Computed values

KAsF$_{6}$ [R$\bar{3}$, rhombohedral] by PBE (remark: doubtful) -> unit-cell volume (hexagonal axes) 423.5 Å³, number of atoms in the cell 24, volume per atom 17.65 Å³
RhAg [P$\bar{3}$m1, trigonal] by rSCAN -> unit cell volume (4 atoms) 62.11 Å³, volume per atom 15.53 Å³
Cu3FeS4 [P-43m] by PBEsol -> unit-cell volume 145.3 Å³, number of atoms in the cell 8, volume per atom 18.16 Å³
cubic antiperovskite Ni$_{3}$CuN by HSE06 -> unit-cell volume 50.84 Å³, number of atoms in the cell 5
Cr$_{5}$Mn$_{6}$Al [Cmmm, orthorhombic] by r2SCAN -> conventional cell volume 340.8 Å³, number of formula units Z 2, volume per atom 14.20 Å³
NdMgSnSb [P4/nmm, tetragonal] by r2SCAN -> cell volume V (Z = 2) 214.9 Å³, volume per atom 26.86 Å³
Al [R-3c] by PW91 -> unit-cell volume (hexagonal axes) 411.6 Å³, number of atoms in the cell 24
ScPt$_{2}$ [I4$_{1}$/amd, tetragonal] by r2SCAN -> cell volume (Z = 8) 391.2 Å³
Li$_{2}$BaI$_{4}$ [P$\bar{4}$2m, tetragonal] by PBE -> conventional cell volume (7 atoms) 328.7 Å³
Ag3AsO4 [C2/c] by PBEsol -> volume of the conventional unit cell 458.8 Å³, number of atoms in the cell 32
CaY2Cu2Au [I4mm] by r2SCAN -> unit-cell volume (Z = 4) 529.0 Å³
VSi$_{2}$ [Fddd, orthorhombic] by PBEsol -> cell volume 675.5 Å³, number of formula units Z 16
CdZn$_{2}$S$_{3}$ [Cc, monoclinic] by HSE06 -> unit-cell volume (24 atoms) 519.1 Å³
LiYAuAl [F$\bar{4}$3m, cubic] by PBEsol -> volume of the conventional unit cell (16 atoms) 288.8 Å³, volume per atom 18.05 Å³
La$_{3}$AgGeS$_{7}$ [P6$_{3}$, hexagonal] by PBE -> conventional cell volume 562.8 Å³, number of atoms in the cell 24, volume per atom 23.45 Å³
ZnGaAlTe3Se [P1] by r2SCAN+rVV10 -> cell volume V (Z = 1) 200.5 Å³, volume per atom 28.65 Å³
Ba$_{3}$RuNb$_{4}$O$_{15}$ [P4/mbm, tetragonal] by r2SCAN -> conventional cell volume (Z = 2) 630.2 Å³
PbSnSSe [R3m, rhombohedral] by vdW-DF2 -> volume of the conventional unit cell (hexagonal axes, Z = 6) 740.5 Å³, volume per atom 30.86 Å³
In$_{4}$Te$_{3}$ [Pnnm, orthorhombic] by PBEsol -> unit cell volume (Z = 4) 871.6 Å³
Rb$_{2}$Li$_{2}$Zn$_{2}$Te$_{3}$S [C2, monoclinic] by r2SCAN -> conventional cell volume 561.7 Å³, number of formula units Z 2, volume per atom 28.08 Å³
Mg$_{4}$Te$_{3}$O [P$\bar{4}$3m, cubic] by SevenNet-0 (machine-learned potential) -> unit cell volume 220.0 Å³, number of atoms in the cell 8
Al2NiAg3 [C2/m] by HSE06 (remark: doubtful: it relaxed to a cell whose proportions differ from the given one's by over 8%) -> unit-cell volume 188.5 Å³, number of formula units Z 2, volume per atom 15.71 Å³
LuTiSb [I4/mmm, tetragonal] by r2SCAN -> volume of the unit cell (Z = 4) 271.6 Å³
MgAl2HfO6 [R3] by PBEsol -> unit cell volume (hexagonal axes, Z = 3) 291.7 Å³, volume per atom 9.722 Å³
KCrOCl$_{4}$ [I4, tetragonal] by r2SCAN+U -> cell volume V (14 atoms) 385.6 Å³
Sc$_{5}$Ta$_{2}$B$_{12}$ [R$\bar{3}$m, rhombohedral] by r2SCAN -> unit cell volume (hexagonal axes) 592.8 Å³, number of atoms in the cell 57
Ta$_{5}$Fe$_{4}$Ru [P4/mmm, tetragonal] by r2SCAN -> cell volume 146.7 Å³, number of atoms in the cell 10
Ag$_{3}$ScF$_{2}$Cl$_{4}$ [I4/mmm, tetragonal] by PET-MAD-S 1.6 (machine-learned potential) -> cell volume (Z = 2) 562.4 Å³
SrAcMgO$_{2}$(AsO$_{4}$) [Pnma, orthorhombic] by r2SCAN -> cell volume V 634.0 Å³, number of atoms in the cell 40
Sn3GeO8 [P3221] by r2SCAN -> unit cell volume 568.8 Å³, number of formula units Z 3
AgBi$_{12}$In$_{19}$O$_{48}$ [P1, triclinic] by r2SCANh -> volume of the conventional unit cell 1190 Å³, number of formula units Z 1
La$_{3}$SnN [Imm2, orthorhombic] by SG4 -> volume of the unit cell (10 atoms) 272.8 Å³